First-principles data

With r2SCAN+rVV10, we obtain for InYSe2(0001) in R-3m a surface ionization energy of 4.47 eV.